When a v_Rh^0 center in tetragonal NdRh2P2 (P4/nmm) (Wyckoff 2a, (x, y, z) = (0.75, 0.25, 0), Rh-rich chemical potentials) is calculated with r²SCAN, the formation energy is 1.65 eV.